Computed values

ScPt2In in I4/mmm
functional: r2SCAN
calculated density: 13.06 g/cm3
cohesive energy per atom: 5.46 eV/atom
N(E_F): 0.41 per eV per atom

half-Heusler CoHfSb
functional: r2SCAN
calculated density: 10.89 g/cm3
E_compound − E_competing phases: -258 meV atom⁻¹
cohesive energy per atom: 5.24 eV/atom

Na2TiO3 in C2/c
functional: r²SCAN+rVV10
calculated density: 3.01 g/cm3
E_compound − E_competing phases: 80 meV atom⁻¹
cohesive energy per atom: 5.24 eV/atom
experiment: Na2TiO3 (phase not stated): density = 3.19 g/cm³

CoPO₃F in Cmc2₁, No. 36
functional: r²SCAN+U+rVV10
calculated density: 3.84 g/cm3
E_compound − E_competing phases: 14 meV atom⁻¹

cubic inverse perovskite Ca₃GeO
functional: PBE
calculated density: 3.26 g/cm3
E_compound − E_competing phases: -12 meV atom⁻¹
cohesive energy per atom: 4.08 eV/atom
N(E_F): 0.00 per eV per atom

NbOsBaO₆ in P312, No. 149
functional: r²SCAN+rVV10
calculated density: 6.23 g/cm3
E_compound − E_competing phases: 88 meV atom⁻¹
cohesive energy per atom: 6.23 eV/atom

LuLiO₂ in Pnma, No. 62
functional: r2SCAN
calculated density: 7.62 g/cm3
E_compound − E_competing phases: -27 meV atom⁻¹
cohesive energy per atom: 6.08 eV/atom

Ag₃Na₂O₄ in C2/m, No. 12
functional: r2SCAN
calculated density: 5.38 g/cm3
cohesive energy per atom: 3.07 eV/atom
N(E_F): 0.41 per eV per atom

MnRb₂Te₂ in Ibam, No. 72
functional: r²SCAN+rVV10
calculated density: 4.12 g/cm3
E_compound − E_competing phases: -34 meV atom⁻¹
cohesive energy per atom: 3.11 eV/atom

B2 RbI
functional: r²SCAN+rVV10
calculated density: 4.23 g/cm3
cohesive energy per atom: 2.85 eV/atom
experiment: RbI (Fm-3m): cohesive energy = 515 kJ/mol (heats of formation); RbI (cubic, Fm-3m): density = 3.55 g/cm³ (298 K)

β-LaB₅O₉
functional: r2SCAN
calculated density: 3.75 g/cm3
E_compound − E_competing phases: -15 meV atom⁻¹
cohesive energy per atom: 6.89 eV/atom

AuLaSb₂ in P4/nmm, No. 129
functional: PBE
calculated density: 9.04 g/cm3
E_compound − E_competing phases: 27 meV atom⁻¹
cohesive energy per atom: 3.94 eV/atom
N(E_F): 0.40 per eV per atom

CrFe₃O₆ in R32, No. 155
functional: r²SCAN+U
calculated density: 5.22 g/cm3
E_compound − E_competing phases: 11 meV atom⁻¹

Gd in P6/mmm, No. 191
functional: PBE
calculated density: 7.91 g/cm3
E_compound − E_competing phases: 48 meV atom⁻¹
cohesive energy per atom: 3.64 eV/atom
N(E_F): 1.84 per eV per atom
experiment: Gd (hcp, P63/mmc): density = 7.898 g/cm³; Gd (hexagonal, P63/mmc): cohesive energy = 4.14 eV per atom

ScAlO3 in R-3
functional: r2SCAN
calculated density: 3.97 g/cm3
cohesive energy per atom: 6.74 eV/atom
experiment: ScAlO3 (perovskite, Pnma): density = 4.28 g/cm³

NaMnGe2O6 in C2/c
functional: r²SCAN+U+rVV10
calculated density: 4.64 g/cm3
E_compound − E_competing phases: -4 meV atom⁻¹

MnAsO₄ in C2/c, No. 15
functional: r²SCAN+U
calculated density: 4.80 g/cm3
E_compound − E_competing phases: 66 meV atom⁻¹

ordered Cs₁.₅K₁.₅As in P3m1, No. 156
functional: PBE
calculated density: 3.11 g/cm3
E_compound − E_competing phases: 1 meV atom⁻¹
cohesive energy per atom: 1.63 eV/atom
N(E_F): 0.02 per eV per atom

SnAuLu in P6₃mc, No. 186
functional: r2SCAN
calculated density: 11.54 g/cm3
E_compound − E_competing phases: 56 meV atom⁻¹
cohesive energy per atom: 4.50 eV/atom
N(E_F): 0.08 per eV per atom

Na2BeF4 in Fd-3m
functional: r2SCAN
calculated density: 2.89 g/cm3
E_compound − E_competing phases: 63 meV atom⁻¹
cohesive energy per atom: 4.54 eV/atom
experiment: Na2BeF4 (α (hexagonal)): density = 2.6 g/cm³

Ca2AgBiS4 in P2/c
functional: r2SCAN
calculated density: 4.78 g/cm3
cohesive energy per atom: 4.03 eV/atom

ClF2 in P1
functional: r²SCAN+rVV10
calculated density: 2.28 g/cm3
cohesive energy per atom: 1.65 eV/atom

ScRbF₄ in P4/mbm, No. 127
functional: r²SCAN+rVV10
calculated density: 3.47 g/cm3
E_compound − E_competing phases: 39 meV atom⁻¹
cohesive energy per atom: 5.33 eV/atom

GeNBr in Pca21
functional: rev-vdW-DF2
calculated density: 4.31 g/cm3
E_compound − E_competing phases: 38 meV atom⁻¹

VAgO₃ in R32, No. 155
functional: PBE
calculated density: 2.31 g/cm3
E_compound − E_competing phases: 24 meV atom⁻¹
cohesive energy per atom: 5.13 eV/atom
experiment: VAgO3 (orthorhombic): density = 5.2 g/cm³

SnBeK₂Sb₂ in R3m, No. 160
functional: r2SCAN
calculated density: 3.88 g/cm3
E_compound − E_competing phases: 19 meV atom⁻¹
cohesive energy per atom: 2.70 eV/atom

MgBaSiS₄ in I222, No. 23
functional: r²SCAN+rVV10
calculated density: 2.96 g/cm3
E_compound − E_competing phases: 42 meV atom⁻¹
cohesive energy per atom: 4.61 eV/atom

Cu2MgHfSe4 in Pm
functional: r2SCAN
calculated density: 6.41 g/cm3
E_compound − E_competing phases: 63 meV atom⁻¹
cohesive energy per atom: 4.19 eV/atom

Hf2FeIr5B2 in P4/mbm
functional: r2SCAN
calculated density: 17.13 g/cm3
E_compound − E_competing phases: 70 meV atom⁻¹
cohesive energy per atom: 7.30 eV/atom
N(E_F): 0.30 per eV per atom

Hg₃AsS₄Cl in P6₃mc, No. 186
functional: vdW-DF3-opt2
calculated density: 6.40 g/cm3
E_compound − E_competing phases: 4 meV atom⁻¹

Mg₂BaF₆ in Fm3̄m, No. 225
functional: r2SCAN
calculated density: 3.98 g/cm3
E_compound − E_competing phases: 33 meV atom⁻¹
cohesive energy per atom: 5.12 eV/atom

U₂C₃N in C2/m, No. 12
functional: r2SCAN
calculated density: 11.25 g/cm3
E_compound − E_competing phases: 61 meV atom⁻¹
cohesive energy per atom: 7.00 eV/atom
N(E_F): 0.44 per eV per atom